DFT-r2SCAN run on HgY₃Se₂ in Immm finished: cell volume (Z = 2) = 305.0 Å³
TM run on AlTlPAs in Cc finished: cell volume = 392.7 Å³, number of formula units Z = 4, volume per atom = 24.55 Å³
PET-OMAD-S (machine-learned potential) run on Sc₂S₂Se in I-4m2 finished: cell volume (10 atoms) = 235.4 Å³
DFT-PBEsol run on Al₃NPSb in Cm finished: cell volume (12 atoms) = 220.4 Å³
rVV10 run on I4BrCl in C2 finished: cell volume (24 atoms) = 921.9 Å³
SCAN run on Sc₃O in P-3m1 finished: cell volume = 443.3 Å³, number of atoms in the cell = 24
SevenNet-l3i5 (machine-learned potential) run on pyrochlore Sb₂Mn₂O₇ (remark: not the ground state) finished: cell volume (Z = 8) = 1032 Å³, volume per atom = 11.73 Å³
MACE-MPA-0 (a learned potential that was trained on PBE), at its own relaxed structure and not DFT's run on rock-salt CaSe in Fm-3m finished: cell volume = 213.2 Å³, number of formula units Z = 4, volume per atom = 26.65 Å³
DFT-HSE06 run on SnCs₂P₂Se₆ in P2₁/c finished: cell volume = 1557 Å³, number of atoms in the cell = 44
DFT-r2SCAN run on OsMg₂RaH₈ in P4₂/mmc finished: cell volume (Z = 2) = 276.2 Å³, volume per atom = 11.51 Å³
DFT-r2SCAN run on PbGe5 in P21/m finished: cell volume (Z = 2) = 307.3 Å³
DFT (LDA) run on BeCd₅S₄Se₂ in Pmm2 finished: cell volume (12 atoms) = 277.1 Å³, volume per atom = 23.09 Å³